Computed values

Formula  Symmetry  Theory  E_form [eV per atom]
Al2 Ga3 P3 Sb2  R3m  DFT-r2SCAN  -0.4
Ir1 La2 Pt3 Sn4  P4̄m2  DFT-r2SCAN  -0.9
Al1 Ni5 Sc12  Immm  DFT-r2SCAN  -0.3
Sc5 Sn3  P6₃/mcm  DFT-r2SCAN  -0.8
LaPd2Au  R-3m  DFT-r2SCAN  -0.7
Au1 In1 Te2  I4̄2m  DFT-r2SCAN  -0.3
Ag4 Ba1 S4 Se4 Sn2 Sr1  P2  DFT-HSE06  -0.8
Cu3 F8 Ru1  C2  DFT-r2SCAN  -1.7